First-principles data

When a TiC (100)/AlSb (100) Schottky contact is calculated with r2SCAN+rVV10 with HSE06 band edges (remark: this method failed a lab check: a barrier's change between two metals on one substrate), the Schottky barrier height for electrons is 1.44 eV and the Schottky barrier height for holes is 0.118 eV.

When Sr4Se3S in R-3m (at 600 K) is calculated with r2SCAN+rVV10, the lattice thermal conductivity along the a axis within a single 100 nm grain is 3.3 W/mK, the lattice contribution to the thermal conductivity along b within one grain of size 100 nm is 3.3 W/mK and the lattice contribution to the thermal conductivity along c within one grain of size 100 nm is 2.9 W/mK.

We ran DFT (r2SCAN) on CoNb$_{2}$Si$_{2}$ in C2/m and found that its D(E$_{F}$) is 0.30 per eV per atom.

We ran DFT (r2SCAN) on Al$_{3}$Y$_{3}$Si in Imm2 and found that its V$_{zz}$(Si) is 1.13 ×10²¹ V/m² and its η of the EFG at Si is 0.53.

We ran DFT (r2SCAN) on Nb3Si5C8 in P3m1 (at 6 GPa) and found that its N(E) within ~0.4 eV of E$_{F}$ is 0.325 states/eV per atom.

When TaNbIr2Ge2 in Pm is calculated with DFT (r2SCAN), the DOS effective mass m$_{d}$* of the conduction band is 0.35 mₑ, the effective density of states in the conduction band at 300 K is 5.2e+18 per cm³, the CB1–CB2 separation is 0.06 eV, the hole effective mass is 0.75 mₑ, the DOS effective mass m*$_{DOS}$ (holes) is 2.2 mₑ and the valence band effective density of states N$_{v}$ at 300 K is 8.1e+19 per cm³.

When SrBa$_{2}$C$_{6}$F$_{5}$ in P6$_{3}$/mmc is calculated with DFT (r2SCAN), the reflectance difference between polarizations at 633 nm is 72 points, the avg. imaginary dielectric constant from band-to-band transitions (800–2500 nm) is 0.1, the mean absorption cross section per unit volume of a small sphere in water at wavelengths from 700 to 1350 nm is 41.3 μm² per μm³ and the mean absorption cross section per unit volume of a small sphere in water at wavelengths from 400 to 700 nm is 3.5 μm² per μm³.

When Sc$_{2}$CaSe$_{4}$ in P2/m (for T = 600 K) is calculated with r2SCAN+rVV10, the median mean free path of heat-carrying phonons is 10 nm, the median velocity of the phonons responsible for heat conduction is 2.2 km s⁻¹ and the median heat-carrier lifetime is 4.9 ps.

When hole carriers in BeZnGe$_{2}$N$_{4}$ in I$\bar{4}$ is calculated with r2SCAN+SOC, the Seebeck coefficient at 600 K and a carrier concentration of 1e+18 cm⁻³ is 720 μV K⁻¹, the Seebeck coefficient at 600 K and a carrier concentration of 1e+19 cm⁻³ is 522 μV K⁻¹, the Seebeck coefficient at 600 K and a carrier concentration of 1e+20 cm⁻³ is 328 μV K⁻¹ and the Seebeck coefficient at 600 K and a carrier concentration of 1e+21 cm⁻³ is 163 μV K⁻¹.

We ran DFT (r2SCAN) on NiY$_{2}$La in Pnma and found that its resistivity × MFP, worst axis is 58.1 ×10⁻¹⁶ Ω m² and its transport spin polarization is -3 %.

We ran DFT (r2SCAN) on Li2SrZnF6 in R3 and found that its energy above the convex hull is 61 meV per atom, its cohesive energy (E$_{coh}$) is 4.43 eV atom⁻¹ and its mass density is 4.13 g/cc.

When RhNi$_{3}$Si$_{4}$ in Pm is calculated with DFT (r2SCAN), the C44 is 124 GPa, the C55 is 137 GPa, the C66 is 129 GPa, the C15 is -3.4 GPa, the C25 is -3.4 GPa and the C35 is -1.5 GPa.

When K3AuSe2 in R-3c (at 300 K) is calculated with r2SCAN+rVV10, the phonon thermal conductivity along the a axis is 1.2 W/mK, the lattice contribution to the b-axis thermal conductivity is 1.2 W/mK and the c-axis phonon thermal conductivity k$_{ph}$ is 1.5 W/mK.

We ran r2SCAN+rVV10 on SnMnNa2Se4 in I-4 and found that its magnetic moment is 0.00 μ_B/atom.

We ran DFT (r2SCAN) on Ti$_{3}$InN$_{2}$ in P6$_{3}$/mmc and found that its shear modulus is 119 GPa and its elastic modulus is 293 GPa.

We ran DFT-PBEsol on Zn$_{2}$ScHf in Fm$\bar{3}$m (lattice parameters set to HfTiZn$_{2}$ values) and found that its lowest optical phonon frequency at Γ (imaginary shown as negative) is 163.1 1/cm, its electron-phonon coupling constant λ is 0.339 and its electronic mean free path at T = 300 K is 3.605 nm.